Simulation summary

compound; symmetry; functional; result
CoZn3Ca8Si8O28; P-4; r²SCAN+U; "energy above hull 9 meV/atom; density 3.40 g/cm³"
GaBO3; Pnma; r²SCAN shifted to the HSE06 gap; "refractive index at 589 nm (along a) 1.78; refractive index at 589 nm (along b) 1.81; refractive index at 589 nm (along c) 1.81"